* ZrTaS2Te2 (P3m1, no. 156), uniaxial [1-100] strain of -3.6%: r²SCAN+D3(BJ) electronic density of states near the Fermi level (within about 0.2 eV) 0.533 states/eV per atom, energy difference ΔE with respect to the unstrained lattice 8.798 meV/atom, applied uniaxial stress (σ > 0 for tension) -3.415 GPa
* W4Mo4Cr (Fmmm, no. 69): DFT (r2SCAN) average volume per atom 15.4 Å³/atom